With r²SCAN, we obtain for Mo3S4 (P-1) a C45 of 1.6 GPa, a C46 of 1.3 GPa and a C56 of 14.7 GPa. Calculations on Sr2AuP (P21/m) with r2SCAN+SOC (remark: The undoped crystal's own electrons and holes change the coefficient by 10 μV/K or more up to 10¹⁹ per cm³ at 900 K, and the second set's often at heavier doping and lower temperature too. Those values hang on the gap, and on giving electrons and holes the same relaxation time. r2SCAN usually makes a gap too narrow. HSE06 gives these bands a gap of 1.18 eV) yield a largest principal value of the undoped σ/τ tensor at 600 K of 0.0017 ×10¹⁸ per Ω m s, a largest principal value of the undoped σ/τ tensor at 900 K of 0.072 ×10¹⁸ per Ω m s, an electrical conductivity divided by relaxation time (undoped, second-best conducting axis, 600 K) of 0.00039 ×10¹⁸ per Ω m s, an electrical conductivity divided by relaxation time (undoped, second-best conducting axis, 900 K) of 0.019 ×10¹⁸ per Ω m s, an undoped σ/τ along the least conducting axis at 600 K of 0.00030 ×10¹⁸ per Ω m s and an undoped σ/τ along the least conducting axis at 900 K of 0.014 ×10¹⁸ per Ω m s. Calculations on La3PuO6Cl3 (P21) with r2SCAN+U yield an energy above the convex hull of 81 meV/atom and a ρ of 6.46 g/cc. Calculations on CeCuSe2 (P21/c) with r²SCAN yield a conduction-band effective mass of 6.60 m_0.